Calculated properties

formula, space group, functional, result
AlPt3Mg2Ge3, #119, r2SCAN, unit cell volume (Z = 2) 324.7 Å³
GdAl2, Fd-3m, LAK, unit cell volume (Z = 8) 499.4 Å³